r2SCAN+rVV10 gives RbAuF4 in P4/mmm a theoretical band-gap energy of 0.0 eV.
DFT (r2SCAN) predicts that LaMg6Sn2 in P4/mmm has a theoretical band-gap energy of 0.0 eV.
HSE03 predicts that Cs2YScS4 in P-3m1 has a theoretical band-gap energy of 2.7 eV.
r2SCAN+U predicts that PbCo2(HPO3)3 in R3m has a theoretical band-gap energy of 3.5 eV.